Calculated properties

According to SG4, the (001) surface of TlCdBr3 (Pnma) (22.8 Å film) has a surface electron affinity of 3.27 eV.